First-principles data

At the DFT (PBE) level, CdIn2SiO6 [P-6m2, No. 187] shows a volume of the conventional unit cell (10 atoms) of 133.3 Å³ and a volume per atom of 13.33 Å³.

According to r²SCAN+rVV10, C21H34O4SSi [P1, No. 1] has a volume of the conventional unit cell (61 atoms) of 525.2 Å³.

According to vdW-DF3-opt2, MgCd2Zn2Se5 [I-4m2] has a volume of the conventional unit cell (20 atoms) of 518.4 Å³.

According to rMS-RPBEl, Zr5Al [P-62m] has a volume of the conventional unit cell (6 atoms) of 132.9 Å³.

According to r2SCAN meta-GGA, La2YZr2Si4 [P21/c, No. 14] has a volume of the conventional unit cell of 408.1 Å³ and a number of atoms in the cell of 18.

According to PET-MAD-S 1.6 (machine-learned potential), Ta2Nb2CN [P-3m1, No. 164] has a volume of the conventional unit cell of 82.59 Å³ and a number of atoms in the cell of 6.

According to rVV10, AlB2-type CrB2 [P6/mmm, No. 191] has a volume of the conventional unit cell of 23.11 Å³ and a number of atoms in the cell of 3.

At the r²SCAN+rVV10 level, Bi3O3(OH)S [P21/m, No. 11] shows a volume of the conventional unit cell (18 atoms) of 273.8 Å³.

According to r2SCAN meta-GGA, KTiTe2 [P-3m1, No. 164] has a volume of the conventional unit cell (4 atoms) of 122.7 Å³ and a volume per atom of 30.67 Å³.

At the r²SCAN+rVV10 level, Li12Ca6PbSi5S24 [P222] shows a volume of the conventional unit cell of 935.5 Å³ and a number of formula units Z of 1.

According to GFN1-xTB (tight binding), TaNb3Se8 [P3m1, No. 156] has a volume of the conventional unit cell (12 atoms) of 211.5 Å³.

At the r²SCAN+rVV10 level, HfP2S8 [C2/m, No. 12] shows a volume of the conventional unit cell (22 atoms) of 528.9 Å³.

According to r²SCAN+rVV10, LaGeI [R-3m] has a volume of the conventional unit cell (hexagonal axes) of 585.2 Å³ and a number of formula units Z of 6.

At the r2SCAN meta-GGA level, FeRh2Pd [P4/mmm, No. 123] shows a volume of the conventional unit cell of 55.08 Å³, a number of atoms in the cell of 4 and a volume per atom of 13.77 Å³.

According to DFT (PBE), Pt2CuAl [I-4m2, No. 119] has a volume of the conventional unit cell (8 atoms) of 115.4 Å³ and a volume per atom of 14.43 Å³.

According to rev-vdW-DF2, SnCuO2 [P4mm] has a volume of the conventional unit cell of 62.10 Å³ and a number of atoms in the cell of 4.